Calculated properties

Q: What does r2SCAN+DMFT at 600 K with a fixed double counting give for Fe2TiGa (space group Fm-3m)?
A: The daylight transmittance of a metal's 10 nm film by DMFT is 16 %, the paramagnet's gap in DMFT's optics is 0.0 eV, the weight of the conductivity under 0.5 eV by DMFT, as a share of the bands' is 76 %, the absorption coefficient at 5000 nm by DMFT is 22.4 per μm, the reflectance at 5000 nm by DMFT is 84 % and the solar absorptance of a flat surface by DMFT is 41.5 %.